First-principles data

HfTaB4 (R-3m) by r2SCAN => unit-cell volume (hexagonal axes, 36 atoms) 353.5 Å³
La2Zn2Al4SiGe (Amm2) by r2SCAN+SOC => unit cell volume 392.9 Å³, number of formula units Z 2
In2AlSb3 (I-4m2, No. 119) by PBEsol => unit cell volume 397.9 Å³, number of atoms in the cell 12
Nb2H (C222, No. 21) by r2SCAN => unit cell volume (6 atoms) 78.31 Å³
Y3InS6 (Cmc2_1, No. 36) by r2SCAN => cell volume V 946.4 Å³, number of atoms in the cell 40, volume per atom 23.66 Å³
Hg3ZnTe4 (R3m, No. 160) by PBEsol => volume of the conventional unit cell (hexagonal axes) 790.0 Å³, number of formula units Z 3
LaScCN2O2 (P3m1, No. 156) by SevenNet-l3i5 (machine-learned potential) => volume of the conventional unit cell 100.4 Å³, number of atoms in the cell 7
Mg2Zr4C5 (P-3m1, No. 164) by r2SCAN => volume of the unit cell (Z = 1) 145.4 Å³, volume per atom 13.22 Å³
ScGe2SbS5 (P3m1, No. 156) by rev-vdW-DF2 => cell volume V 192.3 Å³, number of atoms in the cell 9
Cu4OSe (P-43m, No. 215) by SevenNet-l3i5 (machine-learned potential) => volume of the unit cell (6 atoms) 105.2 Å³
BiGaSe2Te (R3m, No. 160) by LDA => unit cell volume (hexagonal axes, 15 atoms) 388.2 Å³, volume per atom 25.88 Å³
Rb2CaCrCl6 (I4/mmm, No. 139) by r2SCAN+U+rVV10 => unit cell volume 550.4 Å³, number of formula units Z 2
TaCo3Ru4 (Im-3m, No. 229) by r2SCAN => unit cell volume 219.4 Å³, number of atoms in the cell 16, volume per atom 13.71 Å³
YNbN2 (P6_3/mmc, No. 194) by PET-OMat-S (machine-learned potential) => cell volume (Z = 2) 98.61 Å³
thortveitite-type In2Ge2O7 (C2/m) by r2SCAN+D3(BJ) => volume of the unit cell (Z = 2) 283.4 Å³
Ba3La2Sb4 (C2/c) by r2SCAN => volume of the unit cell (72 atoms) 2760 Å³, volume per atom 38.34 Å³